Crystal, Symmetry, Theory, Result
In4SCl3, Pm-3m, r2SCAN+rVV10, cell volume V (Z = 1) 226.4 Å³
Li8SnGeO8, Amm2, MACE-MPA-0 (machine-learned potential), cell volume V (36 atoms) 381.2 Å³
FeOsSi2, Fm-3m, r²SCAN, cell volume V 185.8 Å³; number of formula units Z 4
Sc8CoGa2, C2/m, r²SCAN, cell volume V (44 atoms) 914.3 Å³
Ti2NbAl5, Pmmm, LDA, cell volume V (8 atoms) 123.1 Å³
TiFeH6, F-43m, PBE, cell volume V (Z = 4) 207.7 Å³; volume per atom 6.490 Å³
HgS, Cmcm, rev-vdW-DF2, cell volume V (Z = 4) 178.8 Å³
Fe5Co3, R32, PET-OMat-S (machine-learned potential), "cell volume V (hexagonal axes, Z = 3) 278.6 Å³"
MoP, Fm-3m, PET-MAD-S 1.6 (machine-learned potential), cell volume V 121.5 Å³; number of formula units Z 4
Sr6Ge, P21/m, r²SCAN, cell volume V (Z = 10) 3291 Å³
Ti3CoNi2Si3, P3m1, PBEsol, cell volume V 128.0 Å³; number of atoms in the cell 9
double perovskite La2ZnTiO6, -, r²SCAN, cell volume V 247.2 Å³; number of formula units Z 2; volume per atom 12.36 Å³
RuWO5, Amm2, r²SCAN, cell volume V 180.8 Å³; number of atoms in the cell 14
In4PAs3, Amm2, r²SCAN, cell volume V (16 atoms) 444.5 Å³
InGaAl2Sb4, P-4m2, PBE, cell volume V 253.1 Å³; number of formula units Z 1
Hg2Cd2Se3Te, P-4m2, WC, cell volume V (8 atoms) 241.5 Å³